According to GGA-PBEsol, Ga5N2Sb3 (R3m, no. 160) has a unit cell volume (hexagonal axes, Z = 3) of 635.6 Å³.
According to r²SCAN, Zr4TeSe3 (I4mm) has a cell volume of 367.5 Å³ and a number of atoms in the cell of 16.
According to r²SCAN, Al2Si2O7 (Fd-3m, no. 227) has a unit-cell volume of 726.9 Å³ and a number of atoms in the cell of 88.
According to HSE12s, the Mg-Ir-Pd-In compound Mg4IrPdIn2 (P-6m2, no. 187) has a volume of the unit cell of 156.1 Å³, a number of atoms in the cell of 8 and a volume per atom of 19.51 Å³.
According to r²SCAN, the scandium rhodium oxide ScRhO3 (P21/c, no. 14) has a conventional cell volume (40 atoms) of 418.0 Å³ and a volume per atom of 10.45 Å³.
At the r²SCAN level, the silver titanium sulfide AgTi6S12 (C2/m, no. 12) shows a volume of the conventional unit cell of 769.9 Å³ and a number of atoms in the cell of 38.
At the r²SCAN level, the nickel gallium germanide Ni3Ga2Ge (P63/mmc, no. 194) shows a unit-cell volume of 166.0 Å³ and a number of formula units Z of 2.
According to r²SCAN, In3Ga2AsSb4 (R3m) has a cell volume (hexagonal axes) of 939.0 Å³ and a number of formula units Z of 3.
According to GGA-PBEsol, the gallium aluminum phosphide Ga2AlP3 (P63mc, no. 186) has a cell volume V (12 atoms) of 242.6 Å³.
At the PET-OMat-S (machine-learned potential) level, NiCu6Ru2 (Immm) shows a volume of the conventional unit cell (18 atoms) of 221.3 Å³.
At the GGA-PBEsol level, the strontium calcium bismuth fluoride SrCaBi2F10 (C2, no. 5) shows a cell volume V of 388.2 Å³ and a number of formula units Z of 2.
At the MACE-MPA-0 (machine-learned potential) level, the Ru-Co-Al compound RuCo3Al4 (P4/mmm, no. 123) shows a cell volume (Z = 1) of 97.11 Å³.
At the r²SCAN level, the tantalum palladium phosphide TaPd2P2 (P-3m1, no. 164) shows a volume of the unit cell of 78.52 Å³ and a number of formula units Z of 1.
According to PET-OMat-S (machine-learned potential), PbCd2ZnSe4 (Cm) has a volume of the unit cell (Z = 4) of 977.1 Å³.
According to r²SCAN, Mg4Rh2In5 (P2/m) has a unit-cell volume of 227.7 Å³, a number of atoms in the cell of 11 and a volume per atom of 20.70 Å³.
At the r²SCAN level, the iridium boride IrB3 (P63/mmc, no. 194) shows a conventional cell volume of 68.24 Å³ and a number of formula units Z of 2.